Simulation summary

| formula | space group | method | remark | result |
|---|---|---|---|---|
| GdCo3Ga2 | #191 | r2SCAN meta-GGA | the magnetic order is undecided | largest atomic moment 7.22 μB; magnetisation 0.51 T; size of the spin polarisation at Fermi level 31 %; lead of parallel spins over the best other order -42 meV per magnetic atom |
| Cr3RhN | #221 | r2SCAN+rVV10 | - | largest atomic moment 2.28 μB; magnetisation 0.00 T; size of the spin polarisation at Fermi level 0.00 %; lead of parallel spins over the best other order -308 meV per magnetic atom |
| CoTa2O7 | #119 | r2SCAN meta-GGA | the magnetic order is undecided | largest atomic moment 0.52 μB; magnetisation 0.09 T; size of the spin polarisation at Fermi level 82 %; lead of parallel spins over the best other order 0.0 meV per magnetic atom |
| NbPdS3 | #71 | r2SCAN+rVV10 | - | largest atomic moment 0.21 μB; magnetisation 0.00 T; size of the spin polarisation at Fermi level 0.00 %; lead of parallel spins over the best other order -5 meV per magnetic atom |
| ScCoSi | #62 | r2SCAN meta-GGA | - | largest atomic moment 0.59 μB; magnetisation 0.00 T; size of the spin polarisation at Fermi level 0.00 %; lead of parallel spins over the best other order -6 meV per magnetic atom |
| Ge16PF31 | #1 | r2SCAN+D4 | the magnetic order is undecided | largest atomic moment 0.64 μB; magnetisation 0.03 T; lead of parallel spins over the best other order 0.0 meV per magnetic atom |
| SrCaMnTiO6 | #28 | r2SCAN+U | - | largest atomic moment 2.53 μB; magnetisation 0.00 T; lead of parallel spins over the best other order -24 meV per magnetic atom |
| YTe | #63 | r2SCAN meta-GGA | - | largest atomic moment 0.45 μB; magnetisation 0.00 T; size of the spin polarisation at Fermi level 0.00 %; lead of parallel spins over the best other order -6 meV per magnetic atom |
| Ag7Hg4AlSn3TcTe8Se8 | #1 | r2SCAN+rVV10 | - | largest atomic moment 3.16 μB; magnetisation 0.00 T; lead of parallel spins over the best other order -25 meV per magnetic atom |
| NiIrF6 | #148 | r2SCAN meta-GGA | - | largest atomic moment 1.73 μB; magnetisation 0.36 T; lead of parallel spins over the best other order 7 meV per magnetic atom |
| SrNiP2O7 | #14 | r2SCAN+U | the magnetic order is undecided | largest atomic moment 1.71 μB; magnetisation 0.00 T; lead of parallel spins over the best other order -1 meV per magnetic atom |
| La4MgMo2O12 | #2 | r2SCAN+U | - | largest atomic moment 0.49 μB; magnetisation 0.00 T; lead of parallel spins over the best other order -1 meV per magnetic atom |
| Ba2La2Co4O11 | #47 | r2SCAN+U | - | largest atomic moment 2.60 μB; magnetisation 0.00 T; size of the spin polarisation at Fermi level 0.00 %; lead of parallel spins over the best other order -72 meV per magnetic atom |
| SrLaN4 | P4/mmm | r2SCAN meta-GGA | the magnetic order is undecided | largest atomic moment 0.21 μB; magnetisation 0.08 T; size of the spin polarisation at Fermi level 47 %; lead of parallel spins over the best other order 1 meV per magnetic atom |
| LaCu3FeTc3O12 | #148 | r2SCAN+U | - | largest atomic moment 3.96 μB; magnetisation 0.05 T; lead of parallel spins over the best other order -183 meV per magnetic atom |
| CuNiO3 | #44 | r2SCAN meta-GGA | the magnetic order is undecided | largest atomic moment 0.78 μB; magnetisation 0.29 T; size of the spin polarisation at Fermi level 9 %; lead of parallel spins over the best other order 0.8 meV per magnetic atom |